crystal; space group; theory; remark; result
orthorhombic Cu2SiTe2Se; Cmc2_1; r2SCAN + spin-orbit coupling; The undoped crystal's own electrons and holes change the coefficient by 10 μV/K or more up to 10¹⁹ per cm³ at 600 K and up to 10²⁰ at 900 K, and the second set's often at heavier doping and lower temperature too. Those values, of which some even have their sign reversed, hang on the gap, and on giving electrons and holes the same relaxation time. r2SCAN usually makes a gap too narrow. HSE06 gives these bands a gap of 0.94 eV; "intrinsic Seebeck coefficient at 300 K -175 μV/K; intrinsic Seebeck coefficient at 600 K -113 μV/K; intrinsic Seebeck coefficient at 900 K -69 μV/K"
rhombohedral BaPtF; R-3m; HSE06 + spin-orbit coupling; -; "undoped thermopower at 600 K with ∇T along a -60 μV/K; undoped thermopower at 900 K with ∇T along a -35 μV/K; intrinsic Seebeck coefficient along the c axis at 600 K -659 μV/K; intrinsic Seebeck coefficient along the c axis at 900 K -454 μV/K"
hexagonal TmCuSn; P6_3/mmc; HSE06; -; "intrinsic Seebeck coefficient at 300 K -2 μV/K; intrinsic Seebeck coefficient at 600 K -4 μV/K; intrinsic Seebeck coefficient at 900 K -7 μV/K"
marcasite-type RuAs2; -; r2SCAN + spin-orbit coupling; The undoped crystal's own electrons and holes change the coefficient by 10 μV/K or more up to 10¹⁸ per cm³ at 600 K and up to 10²⁰ at 900 K, and the second set's often at heavier doping and lower temperature too. Those values hang on the gap, and on giving electrons and holes the same relaxation time. r2SCAN usually makes a gap too narrow. HSE06 gives these bands a gap of 0.97 eV; "undoped thermopower at 300 K with ∇T along a 144 μV/K; undoped thermopower at 600 K with ∇T along a 28 μV/K; undoped thermopower at 900 K with ∇T along a -18 μV/K; intrinsic Sbb(300 K) 734 μV/K; intrinsic Sbb(600 K) 353 μV/K; intrinsic Sbb(900 K) 220 μV/K"
monoclinic Ba3Ga2Sb4; C2/m; r2SCAN + spin-orbit coupling; The undoped crystal's own electrons and holes change the coefficient by 10 μV/K or more up to 10²⁰ per cm³ at 300 K, up to 10²¹ at 600 K and up to 10²¹ at 900 K, and the second set's often at heavier doping and lower temperature too. Those values, of which some even have their sign reversed, hang on the overlap, and on giving electrons and holes the same relaxation time. r2SCAN can close a real gap. HSE06 gives these bands no gap; "intrinsic Seebeck coefficient along the direction of highest electrical conductivity at 300 K -21 μV/K; intrinsic Seebeck coefficient along the direction of highest electrical conductivity at 600 K -23 μV/K; intrinsic Seebeck coefficient along the direction of highest electrical conductivity at 900 K -28 μV/K; thermopower S at 300 K (undoped, direction of second-highest electrical conductivity) 18 μV/K; thermopower S at 600 K (undoped, direction of second-highest electrical conductivity) 42 μV/K; thermopower S at 900 K (undoped, direction of second-highest electrical conductivity) 57 μV/K"
trigonal SbS; P-3m1; HSE06 + spin-orbit coupling; -; "undoped thermopower at 300 K with ∇T along a -77 μV/K; undoped thermopower at 600 K with ∇T along a -34 μV/K; undoped thermopower at 900 K with ∇T along a -18 μV/K"
Hg2GeSiP4; I-4; HSE06 + spin-orbit coupling; -; "undoped thermopower at 900 K with ∇T along a -464 μV/K; intrinsic Seebeck coefficient along the c axis at 900 K -356 μV/K"
Bi2Se3; P21/m; r2SCAN + spin-orbit coupling; The undoped crystal's own electrons and holes change the coefficient by 10 μV/K or more up to 10¹⁹ per cm³ at 600 K and up to 10²⁰ at 900 K, and the second set's often at heavier doping and lower temperature too. Those values, of which some even have their sign reversed, hang on the gap, and on giving electrons and holes the same relaxation time. r2SCAN usually makes a gap too narrow. HSE06 gives these bands a gap of 0.62 eV; "undoped Seebeck coefficient along the third-best conducting direction at 300 K -679 μV/K; undoped Seebeck coefficient along the third-best conducting direction at 600 K -302 μV/K; undoped Seebeck coefficient along the third-best conducting direction at 900 K -168 μV/K"
BaCaAg2P2; P-3m1; r2SCAN + spin-orbit coupling; The undoped crystal's own electrons and holes change the coefficient by 10 μV/K or more up to 10¹⁹ per cm³ at 600 K and up to 10¹⁹ at 900 K, and the second set's often at heavier doping and lower temperature too. Those values hang on the gap, and on giving electrons and holes the same relaxation time. r2SCAN usually makes a gap too narrow. HSE06 gives these bands a gap of 0.55 eV; "undoped thermopower at 300 K with ∇T along a 284 μV/K; undoped thermopower at 600 K with ∇T along a 154 μV/K; undoped thermopower at 900 K with ∇T along a 109 μV/K; intrinsic Seebeck coefficient along the c axis at 300 K -107 μV/K; intrinsic Seebeck coefficient along the c axis at 600 K -52 μV/K; intrinsic Seebeck coefficient along the c axis at 900 K -50 μV/K"
Cu2MgSiSe4; Pmn21; r2SCAN + spin-orbit coupling; -; intrinsic Seebeck coefficient at 900 K -561 μV/K
monoclinic BeP2; C2/c; HSE06 + spin-orbit coupling; -; "intrinsic Seebeck coefficient along the direction of highest electrical conductivity at 900 K 30 μV/K; thermopower S at 900 K (undoped, direction of second-highest electrical conductivity) 86 μV/K; undoped Seebeck coefficient along the third-best conducting direction at 900 K -20 μV/K"
monoclinic Pb2O3; P2_1/c; r2SCAN + spin-orbit coupling; The undoped crystal's own electrons and holes change the coefficient by 10 μV/K or more up to 10¹⁸ per cm³ at 900 K, and the second set's often at heavier doping and lower temperature too. Those values hang on the gap, and on giving electrons and holes the same relaxation time. r2SCAN usually makes a gap too narrow. HSE06 gives these bands a gap of 1.97 eV; intrinsic Seebeck coefficient at 900 K -392 μV/K
tetragonal AgGa3As2Se2; P-4m2; HSE06 + spin-orbit coupling; -; "undoped thermopower at 600 K with ∇T along a -556 μV/K; undoped thermopower at 900 K with ∇T along a -368 μV/K; intrinsic Seebeck coefficient along the c axis at 600 K -621 μV/K; intrinsic Seebeck coefficient along the c axis at 900 K -450 μV/K"
trigonal SrIr2P2; P3_221; r2SCAN + spin-orbit coupling; The undoped crystal's own electrons and holes change the coefficient by 10 μV/K or more up to 10¹⁸ per cm³ at 300 K, up to 10²⁰ at 600 K and up to 10²⁰ at 900 K, and the second set's often at heavier doping and lower temperature too. Those values, of which some even have their sign reversed, hang on the gap, and on giving electrons and holes the same relaxation time. r2SCAN usually makes a gap too narrow. HSE06 gives these bands a gap of 0.51 eV; "intrinsic Seebeck coefficient at 300 K -73 μV/K; intrinsic Seebeck coefficient at 600 K -54 μV/K; intrinsic Seebeck coefficient at 900 K -54 μV/K"
Ag2TiTeO6; R3; r2SCAN + spin-orbit coupling; The undoped crystal's own electrons and holes change the coefficient by 10 μV/K or more up to 10¹⁸ per cm³ at 900 K, and the second set's often at heavier doping and lower temperature too. Those values hang on the gap, and on giving electrons and holes the same relaxation time. r2SCAN usually makes a gap too narrow. HSE06 gives these bands a gap of 2.41 eV; intrinsic Seebeck coefficient at 900 K -580 μV/K
trigonal YCuZnAs2; P3m1; HSE06 + spin-orbit coupling; -; "intrinsic Seebeck coefficient at 300 K 133 μV/K; intrinsic Seebeck coefficient at 600 K 50 μV/K; intrinsic Seebeck coefficient at 900 K 30 μV/K"
rhombohedral TlLuTe2; R-3m; r2SCAN + spin-orbit coupling; The undoped crystal's own electrons and holes change the coefficient by 10 μV/K or more up to 10¹⁸ per cm³ at 900 K, and the second set's often at heavier doping and lower temperature too. Those values hang on the gap, and on giving electrons and holes the same relaxation time. r2SCAN usually makes a gap too narrow. HSE06 gives these bands a gap of 0.79 eV; "undoped thermopower at 900 K with ∇T along a -17 μV/K; intrinsic Seebeck coefficient along the c axis at 600 K 468 μV/K; intrinsic Seebeck coefficient along the c axis at 900 K 319 μV/K"
monoclinic SiAs; C2/m; HSE06 + spin-orbit coupling; -; intrinsic Seebeck coefficient at 900 K -215 μV/K
Bi4TeS5; C2/m; HSE06 + spin-orbit coupling; -; "intrinsic Seebeck coefficient at 300 K -266 μV/K; intrinsic Seebeck coefficient at 600 K -181 μV/K; intrinsic Seebeck coefficient at 900 K -153 μV/K"
triclinic Sb8Se3S9; P-1; r2SCAN + spin-orbit coupling; The undoped crystal's own electrons and holes change the coefficient by 10 μV/K or more up to 10¹⁸ per cm³ at 900 K, and the second set's often at heavier doping and lower temperature too. Those values hang on the gap, and on giving electrons and holes the same relaxation time. r2SCAN usually makes a gap too narrow. In the DFT code and without spin-orbit coupling, HSE06 gives these bands a gap of 1.68 eV; "intrinsic Seebeck coefficient along the direction of highest electrical conductivity at 600 K -891 μV/K; intrinsic Seebeck coefficient along the direction of highest electrical conductivity at 900 K -627 μV/K; thermopower S at 600 K (undoped, direction of second-highest electrical conductivity) 21 μV/K; thermopower S at 900 K (undoped, direction of second-highest electrical conductivity) -74 μV/K; undoped Seebeck coefficient along the third-best conducting direction at 600 K 26 μV/K; undoped Seebeck coefficient along the third-best conducting direction at 900 K -34 μV/K"
orthorhombic Ag2PdO2; Immm; r2SCAN + spin-orbit coupling; The undoped crystal's own electrons and holes change the coefficient by 10 μV/K or more up to 10¹⁸ per cm³ at 300 K, up to 10²⁰ at 600 K and up to 10²⁰ at 900 K, and the second set's often at heavier doping and lower temperature too. Those values, of which some even have their sign reversed, hang on the gap, and on giving electrons and holes the same relaxation time. r2SCAN usually makes a gap too narrow. HSE06 gives these bands a gap of 1.10 eV; "undoped thermopower at 300 K with ∇T along a 215 μV/K; undoped thermopower at 600 K with ∇T along a 57 μV/K; undoped thermopower at 900 K with ∇T along a -12 μV/K; intrinsic Sbb(300 K) -168 μV/K; intrinsic Sbb(600 K) -94 μV/K; intrinsic Sbb(900 K) -63 μV/K"
HgGeS; Pmmn; r2SCAN + spin-orbit coupling; The undoped crystal's own electrons and holes change the coefficient by 10 μV/K or more up to 10²⁰ per cm³ at 300 K, up to 10²⁰ at 600 K and up to 10²⁰ at 900 K, and the second set's often at heavier doping and lower temperature too. Those values, of which some even have their sign reversed, hang on the overlap, and on giving electrons and holes the same relaxation time. r2SCAN can close a real gap. HSE06 gives these bands no gap; "undoped thermopower at 300 K with ∇T along a -15 μV/K; undoped thermopower at 600 K with ∇T along a -30 μV/K; undoped thermopower at 900 K with ∇T along a -47 μV/K; intrinsic Sbb(300 K) -2 μV/K; intrinsic Sbb(600 K) 3 μV/K; intrinsic Sbb(900 K) 8 μV/K"
Zr2TiNi3PdAs4; Pm; HSE06 + spin-orbit coupling; -; "intrinsic Seebeck coefficient at 300 K 1 μV/K; intrinsic Seebeck coefficient at 600 K -6 μV/K; intrinsic Seebeck coefficient at 900 K -13 μV/K"
hexagonal YZnGe; P6_3/mmc; HSE06 + spin-orbit coupling; -; "undoped thermopower at 600 K with ∇T along a -16 μV/K; undoped thermopower at 900 K with ∇T along a -23 μV/K; intrinsic Seebeck coefficient along the c axis at 300 K -3 μV/K; intrinsic Seebeck coefficient along the c axis at 600 K -3 μV/K; intrinsic Seebeck coefficient along the c axis at 900 K -2 μV/K"
As2Se3; P-3m1; HSE06 + spin-orbit coupling; -; "intrinsic Seebeck coefficient at 600 K -276 μV/K; intrinsic Seebeck coefficient at 900 K -166 μV/K"
monoclinic Ag2CdSiTe3Se; Cm; r2SCAN + spin-orbit coupling; The undoped crystal's own electrons and holes change the coefficient by 10 μV/K or more up to 10¹⁸ per cm³ at 600 K and up to 10¹⁹ at 900 K, and the second set's often at heavier doping and lower temperature too. Those values hang on the gap, and on giving electrons and holes the same relaxation time. r2SCAN usually makes a gap too narrow. HSE06 gives these bands a gap of 1.01 eV; "intrinsic Seebeck coefficient at 300 K -584 μV/K; intrinsic Seebeck coefficient at 600 K -323 μV/K; intrinsic Seebeck coefficient at 900 K -228 μV/K"
SrMgBiF; P4/nmm; r2SCAN + spin-orbit coupling; The undoped crystal's own electrons and holes change the coefficient by 10 μV/K or more up to 10¹⁸ per cm³ at 900 K, and the second set's often at heavier doping and lower temperature too. Those values hang on the gap, and on giving electrons and holes the same relaxation time. r2SCAN usually makes a gap too narrow. HSE06 gives these bands a gap of 0.78 eV; "undoped thermopower at 600 K with ∇T along a -55 μV/K; undoped thermopower at 900 K with ∇T along a -25 μV/K; intrinsic Seebeck coefficient along the c axis at 600 K -797 μV/K; intrinsic Seebeck coefficient along the c axis at 900 K -633 μV/K"
monoclinic PdSeO4; C2/c; r2SCAN + spin-orbit coupling; "The undoped crystal's own electrons and holes change the coefficient by 10 μV/K or more up to 10¹⁸ per cm³ at 900 K, and the second set's often at heavier doping and lower temperature too. Those values hang on the gap, and on giving electrons and holes the same relaxation time. r2SCAN usually makes a gap too narrow. HSE06 gives these bands a gap of 3.26 eV; The holes are so heavy that they may hop rather than move in bands, which the calculation assumes"; "intrinsic Seebeck coefficient along the direction of highest electrical conductivity at 900 K -54 μV/K; thermopower S at 900 K (undoped, direction of second-highest electrical conductivity) -588 μV/K; undoped Seebeck coefficient along the third-best conducting direction at 900 K -214 μV/K"
LiNiH3; Pm-3m; r2SCAN + spin-orbit coupling; The undoped crystal's own electrons and holes change the coefficient by 10 μV/K or more up to 10²¹ per cm³ at 300 K, up to 10²¹ at 600 K and up to 10²¹ at 900 K, and the second set's often at heavier doping and lower temperature too. Those values, of which some even have their sign reversed, hang on the overlap, and on giving electrons and holes the same relaxation time. r2SCAN can close a real gap. HSE06 gives these bands no gap; "intrinsic Seebeck coefficient at 300 K -1 μV/K; intrinsic Seebeck coefficient at 600 K -4 μV/K; intrinsic Seebeck coefficient at 900 K -5 μV/K"
CuMg14AlO16; Pmmm; r2SCAN + spin-orbit coupling; The undoped crystal's own electrons and holes change the coefficient by 10 μV/K or more up to 10¹⁸ per cm³ at 900 K, and the second set's often at heavier doping and lower temperature too. Those values hang on the gap, and on giving electrons and holes the same relaxation time. r2SCAN usually makes a gap too narrow. HSE06 gives these bands a gap of 2.64 eV; intrinsic Seebeck coefficient at 900 K -592 μV/K
cubic MoZn7; Fm-3m; r2SCAN + spin-orbit coupling; The undoped crystal's own electrons and holes change the coefficient by 10 μV/K or more up to 10²¹ per cm³ at 300 K, up to 10²¹ at 600 K and up to 10²¹ at 900 K, and the second set's often at heavier doping and lower temperature too. Those values hang on the overlap, and on giving electrons and holes the same relaxation time. HSE06 gives these bands no gap; "intrinsic Seebeck coefficient at 300 K 2 μV/K; intrinsic Seebeck coefficient at 600 K 4 μV/K; intrinsic Seebeck coefficient at 900 K 4 μV/K"
tetragonal TaO2; I4_1/a; r2SCAN + spin-orbit coupling; The undoped crystal's own electrons and holes change the coefficient by 10 μV/K or more up to 10¹⁸ per cm³ at 300 K, up to 10²⁰ at 600 K and up to 10²⁰ at 900 K, and the second set's often at heavier doping and lower temperature too. Those values, of which some even have their sign reversed, hang on the gap, and on giving electrons and holes the same relaxation time. r2SCAN usually makes a gap too narrow. HSE06 gives these bands a gap of 1.07 eV; "intrinsic Seebeck coefficient at 300 K -456 μV/K; intrinsic Seebeck coefficient at 600 K -293 μV/K; intrinsic Seebeck coefficient at 900 K -241 μV/K"